{"compound": "Li₄Pa₃Se₈", "space_group": "R3̄m", "method": "r2SCAN+rVV10", "electron mass (in the ab plane) [m_e]": 35}